At the r²SCAN level, a (210)-oriented surface of HfMg₆S₈ (Fm3̄m, no. 225) (top layer Mg₂HfS₄, then Mg₄S₄, from the bulk band edges) shows a surface ionization potential (IP) of 6.13 eV.
At the r²SCAN with spin–orbit coupling level, K3Fe2Cl9 (P-3m1) shows an anisotropy constant K of 0.041 MJ/m³.
At the r²SCAN level, BaCa₂La (P4/mmm, no. 123) shows a number of electrons in occupied 5p states per Ba atom of 6.0, an occupied Ba 5p band center relative to the Fermi level of -14.44 eV, a number of electrons in occupied 5d states per La atom of 2.8, an occupied La 5d band center relative to the Fermi level of -0.64 eV, a number of electrons in occupied 4f states per La atom of 0.1 and an occupied La 4f band center relative to the Fermi level of -0.42 eV.
According to r²SCAN+rVV10 with HSE06 band edges, As vacancy in Ca6Bi2AsP (P21/c) (in the growth that favours it most) has a formation energy (E_F = E_g/2) of 1.48 eV.